{"compound": "TaCd3", "space_group": "Pm-3m", "method": "DFT (PBE)", "cell volume [Å³]": 79.46, "number of formula units Z": 1, "volume per atom [Å³]": 19.86}
{"compound": "CsSe3S3", "space_group": "P1", "method": "r²SCAN+rVV10", "unit-cell volume (14 atoms) [Å³]": 442.3}
{"compound": "Sr2LaAlO5", "space_group": "Pna21", "method": "r2SCAN meta-GGA", "volume of the unit cell [Å³]": 525.6, "number of atoms in the cell": 36, "volume per atom [Å³]": 14.60}
{"compound": "LiGd2SbO6", "space_group": "P21/c", "method": "DFT (PBE)", "volume of the unit cell (20 atoms) [Å³]": 250.2}
{"compound": "MgF2", "space_group": "Pbca", "method": "r2SCAN meta-GGA", "cell volume (Z = 8) [Å³]": 247.9}
{"compound": "PbCaFeBiO6", "space_group": "F-43m", "method": "r2SCAN meta-GGA", "remark": "doubtful", "unit cell volume (40 atoms) [Å³]": 528.9}
{"compound": "Ca3Th3Sb2Se6", "space_group": "C2", "method": "r2SCAN meta-GGA", "volume of the conventional unit cell (28 atoms) [Å³]": 752.9, "volume per atom [Å³]": 26.89}
{"compound": "TiMo2", "space_group": "Fmmm", "method": "PET-OMAD-S (machine-learned potential)", "unit cell volume (12 atoms) [Å³]": 184.5}
{"compound": "cubic niobium nitride", "method": "r2SCAN meta-GGA", "conventional cell volume [Å³]": 85.84, "number of atoms in the cell": 8}
{"compound": "Gd2CN2O2", "space_group": "P-3m1", "method": "PET-OMat-S (machine-learned potential)", "unit cell volume (7 atoms) [Å³]": 103.7, "volume per atom [Å³]": 14.81}
{"compound": "TlGa3S4", "space_group": "I422", "method": "DFT-LDA", "volume of the unit cell (Z = 2) [Å³]": 331.3}
{"compound": "BeMg3O4", "space_group": "I-42m", "method": "r²SCAN+D3(BJ)", "cell volume [Å³]": 164.8, "number of atoms in the cell": 16}